Formula & Symmetry & System & measured & Theory & Result \\
\hline
ThAgSnH & P3m1 & - & - & r2SCAN+rVV10 & mean atomic volume 19 Å3/atom \\
CoSeS & P2$_{1}$3 & - & - & DFT-PBE & largest atom-resolved magnetic moment 0.84 μ_B; spontaneous magnetization 0.24 T; magnitude of the spin polarization at the Fermi level 37 %; FM stabilisation energy against the most favourable competing order 22 meV per magnetic atom \\
Ga$_{2}$InN$_{3}$ & I-4m2 & - & - & DFT-PBEsol & ΔE$_{f}$ -0.4 eV/atom \\
α-Bi2O3 & P21/c & no spin & Bi2O3 (β, tetragonal, P-421c): band gap = 2.58 eV & DFT-r2SCAN & computed lowest direct bandgap 3.04 eV \\